DFT results

We ran HSE06 on TiBr2 (titanium dibromide) (P-3m1) and found that its computed electronic band gap of a single layer is 2.66 eV. We ran r²SCAN+rVV10 on PtTe (R-3m) and found that its computed electronic band gap of a single layer is 0.00 eV.